Crystal & Space group & Theory & Result \\
\hline
NaMgAsO$_{4}$ & I$\bar{4}$, #82 & DFT-PBEsol & directionally averaged long-wavelength refractive index 1.575; birefringence (n$_{e}$ − n$_{o}$) 0.014 \\
Li$_{4}$HgP$_{2}$ & R$\bar{3}$m, #166 & DFT-PBEsol & directionally averaged long-wavelength refractive index 2.667 \\
CdIn$_{2}$SiO$_{6}$ & R$\bar{3}$, #148 & DFT-PBEsol & directionally averaged long-wavelength refractive index 2.192 \\